First-principles data

Calculations on Gd3ONS2 (No. 12) with r2SCAN meta-GGA yield a m_e* (DOS) of 1.9 mₑ, a CB effective density of states at 300 K of 6.3e+19 cm^-3, a spacing of the two lowest conduction bands in the spin channel of the CBM of 0.06 eV, a hole effective mass of 1.8 mₑ, a hole DOS mass m_dh of 2.7 mₑ and an effective density of states at the valence band edge at 300 K of 1.1e+20 cm^-3.